First-principles data

ZnSe (#194)
functional: PBEsol
density of states within about 0.2 eV of the Fermi level: 0.164 states/eV per atom
mean Fermi velocity: 3.534 10⁵ m/s
energy relative to the zinc blende structure: 272.2 meV/atom

Ba3Si4P6 (#11)
functional: HSE06 + spin-orbit coupling
undoped conductivity over relaxation time (best conducting, 600 K): 0.00022 ×10¹⁸ per Ω m s
undoped conductivity over relaxation time (best conducting, 900 K): 0.015 ×10¹⁸ per Ω m s
undoped conductivity over relaxation time (second, 600 K): 7.6e-05 ×10¹⁸ per Ω m s
undoped conductivity over relaxation time (second, 900 K): 0.0048 ×10¹⁸ per Ω m s
undoped conductivity over relaxation time (third, 600 K): 6.7e-05 ×10¹⁸ per Ω m s
undoped conductivity over relaxation time (third, 900 K): 0.0033 ×10¹⁸ per Ω m s

Cr2Rh3Ir3 (#187)
functional: r2SCAN
electrons per atom (filled shells, Cr 3d): 5.0
band centre from the Fermi level (filled shells, Cr 3d): -2.44 eV
electrons per atom (filled shells, Rh 4d): 8.2
band centre from the Fermi level (filled shells, Rh 4d): -3.34 eV
electrons per atom (filled shells, Ir 5d): 7.8
band centre from the Fermi level (filled shells, Ir 5d): -3.77 eV

GaRhF6 (#148)
functional: HSE06
electronic permittivity: 2.68
refractive index: 1.64
birefringence: 0.027
reflectance below the gap: 0.058
electronic polarisability: 7.95 Å³ per formula unit

PuMnRuSi2 (I-4m2)
functional: r2SCAN
magnetic moment: 0.00 μB/atom

Sr2CoWO6 (#12)
functional: r2SCAN+U
sizes of spin moments (with spin-orbit coupling, Co): 2.62 μB

BaTeCl6 (C2)
functional: r2SCAN
volume: 30.8 Å³/atom

Pd3Sn(100) (Pm-3m)/magnesium fluoride (100) (P4_2/mnm) stack
functional: r2SCAN+rVV10
shortest distance across: 2.41 Å
interface dipole: -0.09 eV

SrAu10Ge2 (#69)
functional: r2SCAN
interband ε2 (0.5 eV): 94
interband ε2 (0.75 eV): 73
interband ε2 (1 eV): 48
interband ε2 (1.25 eV): 40
interband ε2 (1.5 eV): 28
interband ε2 (2 eV): 17

LaAu2Pb2 (#139)
functional: HSEsol
density of states within about 0.2 eV of the Fermi level: 0.233 states/eV per atom

Mo2Ta2S5Te3 (P3m1)
functional: HSE06
calculated band gap: 0.00 eV

Sr3CaHf4O12 (#6)
functional: HSE06
calculated band gap: 5.91 eV

InGa3N3As (#156)
functional: PBEsol
lowest optical phonon at the zone centre (negative if imaginary): 54.22 cm⁻¹

Sr3Ni2O6 (R-3c)
functional: HSE06
calculated least direct gap: 2.97 eV

strontium fluoride (111) (Fm-3m)/vanadium pentoxide (001) (P2_1/m) stack
functional: r2SCAN+rVV10
work of separation: 0.217 J/m²
shortest distance across: 2.71 Å
interface dipole: 0.268 eV

ScPt3(100) (Pm-3m)/rubidium calcium fluoride (100) (Pm-3m) stack
functional: r2SCAN+rVV10
shortest distance across: 2.09 Å
interface dipole: 3.18 eV